Computed values

Calculations on YOBr on Bi2Te2S with r2SCAN+rVV10 yield an interface binding energy of 11.4 meV Å⁻², an interface spacing of 3.64 Å and an interlayer dipole step of -0.0973 eV.
Calculations on BiOCl/GeI₂ bilayer with r2SCAN+rVV10 yield an interface binding energy of 10.3 meV Å⁻², an interface spacing of 3.48 Å and an interlayer dipole step of -0.0199 eV.
With r2SCAN+rVV10, we obtain for PtSTe/WTe₂ bilayer an interface binding energy of 15.7 meV Å⁻², an interface spacing of 3.89 Å and an interlayer dipole step of 0.0186 eV.